WTiO₄ [Cmmm] was studied in PBEsol, where its cell volume V equals 128.6 Å³ and its number of formula units Z equals 2. InLiO [P4/mmm] was studied in PBE, where its volume of the conventional unit cell equals 41.53 Å³, its number of atoms in the cell equals 3 and its volume per atom equals 13.84 Å³. Cu2CdTiS2Se2 [C2] was studied in PBEsol, where its unit-cell volume (Z = 2) equals 336.1 Å³. Within r2SCAN+D3(BJ), Bi2Sb2S3Te3 [R-3m] is found to have a conventional cell volume (hexagonal axes) of 876.5 Å³ and a number of formula units Z of 3. Sr2Pd3PtZn4 [P-4m2] was studied in r2SCAN, where its volume of the conventional unit cell equals 195.9 Å³ and its number of atoms in the cell equals 10. TiTaC₂ [R-3m] was studied in PBEsol, where its cell volume V (hexagonal axes) equals 125.6 Å³, its number of atoms in the cell equals 12 and its volume per atom equals 10.46 Å³. Within r2SCAN, KCO₂H [Cmcm] is found to have a unit cell volume of 273.8 Å³ and a number of formula units Z of 4. Within PBE, WNbSi4 [Cmme] is found to have a unit cell volume of 343.0 Å³, a number of atoms in the cell of 24 and a volume per atom of 14.29 Å³. CsInBr3 [Fm-3m] was studied in HSEsol, where its volume of the conventional unit cell (Z = 8) equals 1473 Å³. La₂ZrS₅ [Pnma] was studied in r2SCAN+rVV10, where its volume of the unit cell (32 atoms) equals 700.2 Å³. MgFe2O4 [Imma] was studied in r2SCAN+rVV10, where its unit cell volume (Z = 4) equals 288.7 Å³. Within HSE06, Zr₄CN₃ [Pm] is found to have a unit-cell volume of 109.9 Å³ and a number of formula units Z of 1. Within WC, defect chalcopyrite CdIn₂Te₄ is found to have a volume of the unit cell of 478.6 Å³, a number of formula units Z of 2 and a volume per atom of 34.19 Å³. Within r2SCAN, TiCuIn [P63/mmc] is found to have a volume of the conventional unit cell of 100.1 Å³ and a number of atoms in the cell of 6. Sr₃Mn₂O₈ [R-3m] was studied in PET-OMat-S (machine-learned potential), where its volume of the conventional unit cell (hexagonal axes, Z = 3) equals 555.1 Å³ and its volume per atom equals 14.23 Å³. Within PBEsol, La₂Rh₅B₄ [Fmmm] is found to have a volume of the conventional unit cell (44 atoms) of 613.1 Å³. SrAuAs [P-6m2] was studied in PBEsol, where its unit cell volume equals 72.94 Å³ and its number of atoms in the cell equals 3. PaOs [Pm-3m] was studied in r2SCAN, where its volume of the unit cell equals 40.44 Å³ and its number of atoms in the cell equals 2. Sr₂LaNbO₆ [Pmm2] was studied in PET-OMat-S (machine-learned potential), where its unit cell volume (Z = 1) equals 181.2 Å³. Within r2SCAN, 2H-CuAlO₂ is found to have a unit cell volume (8 atoms) of 79.04 Å³ and a volume per atom of 9.880 Å³. FeNbO₃ [Cmcm] was studied in PBE+U, where its unit cell volume equals 472.0 Å³ and its number of formula units Z equals 8. SrMnRhGe2 [I-4m2] was studied in PBEsol, where its unit-cell volume (Z = 2) equals 182.9 Å³. Within r2SCAN, La₃CuSnSe₇ [P6₃] is found to have a volume of the conventional unit cell (Z = 2) of 639.5 Å³. Mg₆B₁₄O₂₆(SO₄) [R3] was studied in r2SCAN, where its cell volume (hexagonal axes) equals 1365 Å³, its number of atoms in the cell equals 153 and its volume per atom equals 8.920 Å³. GaPb [P6₃/mmc] was studied in PBE, where its unit cell volume equals 110.2 Å³ and its number of atoms in the cell equals 4. BeAl₂O₄ [Pnma] was studied in HSEsol, where its unit cell volume equals 223.2 Å³ and its number of formula units Z equals 4. Sc₂AlN₃ [Cmc2₁] was studied in SevenNet-l3i5 (machine-learned potential), where its conventional cell volume (24 atoms) equals 300.1 Å³. CoPd2Pt2 [I4/mmm] was studied in r2SCAN, where its cell volume V (Z = 2) equals 143.7 Å³ and its volume per atom equals 14.37 Å³. Within r2SCAN, Ba₂HfOS₃ [Immm] is found to have a cell volume V of 339.5 Å³ and a number of formula units Z of 2. SiO₂ [Ima2] was studied in PBE, where its unit cell volume (24 atoms) equals 443.3 Å³. Within r2SCAN, Hf2SnO5 [P21/c] is found to have a unit cell volume (32 atoms) of 444.8 Å³. Na₂Rh₂TiO₆ [C2/m] was studied in r2SCAN, where its volume of the unit cell (22 atoms) equals 254.8 Å³.